Calculated properties

Calculations on tetragonal CrPd2Ag (space group P4/mmm, no. 123) with DFT (r2SCAN) yield an absolute value of the nuclear quadrupole coupling constant of palladium of 85.2 MHz, a Pd NQR frequency ν_NQR (highest line) of 24.7 MHz, an electric field gradient (EFG) V_zz at silver nuclei of -4.22 ×10²¹ V/m² and an asymmetry parameter η of the Ag EFG tensor of 0.00.
Calculations on hexagonal Hf6NiAl2 (space group P-62m, no. 189) with DFT (r2SCAN) yield an absolute value of the nuclear quadrupole coupling constant of aluminum of 11.0 MHz and an Al NQR frequency ν_NQR (highest line) of 3.31 MHz.
With DFT (r2SCAN), we obtain for tetragonal Cu5ZnAl2 (space group I4/mmm, no. 139) an absolute value of the nuclear quadrupole coupling constant of aluminum of 1.51 MHz and an Al NQR frequency ν_NQR (highest line) of 0.453 MHz.
With DFT (r2SCAN), we obtain for orthorhombic SrCuScSe3 (space group Pnma, no. 62) an absolute value of the nuclear quadrupole coupling constant of copper of 5.70 MHz, a Cu NQR frequency ν_NQR (highest line) of 2.85 MHz, an electric field gradient (EFG) V_zz at scandium nuclei of -1.34 ×10²¹ V/m², an asymmetry parameter η of the Sc EFG tensor of 0.33, an absolute value of the nuclear quadrupole coupling constant of scandium of 7.11 MHz and a Sc NQR frequency ν_NQR (highest line) of 1.51 MHz.
With r2SCAN+rVV10, we obtain for trigonal SrCaNi3 (space group P3m1, no. 156) an absolute value of the nuclear quadrupole coupling constant of calcium of 1.79 MHz and a Ca NQR frequency ν_NQR (highest line) of 0.383 MHz.
With r2SCAN+rVV10, we obtain for cubic Rb2TcCl6 (space group Fm-3m, no. 225) an absolute value of the nuclear quadrupole coupling constant of technetium of 0.027 MHz, a Tc NQR frequency ν_NQR (highest line) of 0.005 MHz, an electric field gradient (EFG) V_zz at chlorine nuclei of 14.1 ×10²¹ V/m², an asymmetry parameter η of the Cl EFG tensor of 0.01, an absolute value of the nuclear quadrupole coupling constant of chlorine of 27.9 MHz and a Cl NQR frequency ν_NQR (highest line) of 14.0 MHz.
With DFT (r2SCAN), we obtain for MgZrSn (space group P4/nmm) an absolute value of the nuclear quadrupole coupling constant of zirconium of 4.28 MHz, a Zr NQR frequency ν_NQR (highest line) of 1.28 MHz, an electric field gradient (EFG) V_zz at tin nuclei of 8.95 ×10²¹ V/m² and an asymmetry parameter η of the Sn EFG tensor of 0.00.
With DFT (r2SCAN), we obtain for tetragonal MoMn2PtN (space group P4/mmm, no. 123) an absolute value of the nuclear quadrupole coupling constant of manganese of 41.6 MHz, a Mn NQR frequency ν_NQR (highest line) of 11.2 MHz, an electric field gradient (EFG) V_zz at nitrogen nuclei of -2.37 ×10²¹ V/m², an asymmetry parameter η of the N EFG tensor of 0.00, an absolute value of the nuclear quadrupole coupling constant of nitrogen of 1.17 MHz and a N NQR frequency ν_NQR (highest line) of 0.880 MHz.
With DFT (r2SCAN), we obtain for tetragonal Sr2MgIn4Ga3 (space group P-4m2, no. 115) an absolute value of the nuclear quadrupole coupling constant of magnesium of 6.93 MHz and a Mg NQR frequency ν_NQR (highest line) of 2.08 MHz.
Calculations on tetragonal CaNi4In6 (space group I-42m, no. 121) with DFT (r2SCAN) yield an absolute value of the nuclear quadrupole coupling constant of nickel of 8.24 MHz and a Ni NQR frequency ν_NQR (highest line) of 4.67 MHz.
With r2SCAN+U, we obtain for GdCrTeO6 (space group P-31c) an absolute value of the nuclear quadrupole coupling constant of oxygen of 5.99 MHz and an O NQR frequency ν_NQR (highest line) of 1.67 MHz.
Calculations on trigonal MgZrTeO6 (space group P-31c, no. 163) with DFT (r2SCAN) yield an absolute value of the nuclear quadrupole coupling constant of zirconium of 45.2 MHz, a Zr NQR frequency ν_NQR (highest line) of 13.6 MHz, an electric field gradient (EFG) V_zz at tellurium nuclei of 2.16 ×10²¹ V/m², an asymmetry parameter η of the Te EFG tensor of 0.00, an electric field gradient (EFG) V_zz at oxygen nuclei of 10.5 ×10²¹ V/m² and an asymmetry parameter η of the O EFG tensor of 0.37.